r²SCAN run on chalcopyrite AgInS2 (space group I-42d) finished: total magnetic moment per formula unit = 0.00 μB